Simulation summary

compound  symmetry  functional  result
Sc3ZnGa  Cmcm  r2SCAN meta-GGA  unit-cell volume 396.8 Å³; number of formula units Z 4
orthorhombic As5GaSc4  Imm2  OFR2  unit cell volume 534.1 Å³; number of atoms in the cell 20; volume per atom 26.71 Å³
trigonal O6SeSrZr  P312  PET-OMat-S (machine-learned potential)  cell volume 129.8 Å³; number of formula units Z 1
pyrochlore Cd2O7Re2  -  revPBE  volume of the conventional unit cell 1131 Å³; number of formula units Z 8
tetragonal As3GePt4Sr2  P-4m2  r2SCAN meta-GGA  volume of the unit cell 199.0 Å³; number of atoms in the cell 10; volume per atom 19.90 Å³
monoclinic Cs4S3TeZn2  Cm  r2SCAN+rVV10  cell volume 678.6 Å³; number of atoms in the cell 20; volume per atom 33.93 Å³
TaNb4N5  R-3m  PET-OMAD-S (machine-learned potential)  cell volume (hexagonal axes) 314.9 Å³; number of formula units Z 3; volume per atom 10.50 Å³
tetragonal Ge4Ni2TiZr  P4mm  r2SCAN meta-GGA  unit cell volume 122.6 Å³; number of formula units Z 1; volume per atom 15.32 Å³
monoclinic K3NaSe4Zn2  Cm  DFT-LDA  unit cell volume (20 atoms) 523.1 Å³; volume per atom 26.16 Å³
tetragonal AsHfSc  P4/nmm  DFT (PBEsol)  unit cell volume (6 atoms) 116.0 Å³; volume per atom 19.33 Å³
S  P3221  vdW-DF3-opt1  volume of the conventional unit cell (3 atoms) 68.72 Å³
monoclinic As4Au4Co4LaY  Pm  PET-OMat-S (machine-learned potential)  cell volume (14 atoms) 246.1 Å³
orthorhombic O5Sb2Sr2  Pnma  r2SCAN meta-GGA  conventional cell volume 659.2 Å³; number of atoms in the cell 36
monoclinic AgBr8Ce2  C2/m  r2SCAN+rVV10  unit cell volume 653.2 Å³; number of atoms in the cell 22
Ca2PdZn2  Immm  DFT (PBEsol)  unit-cell volume (Z = 2) 212.3 Å³
rhombohedral BeHg3S3Te  R3m  r2SCAN meta-GGA  volume of the conventional unit cell (hexagonal axes) 594.9 Å³; number of formula units Z 3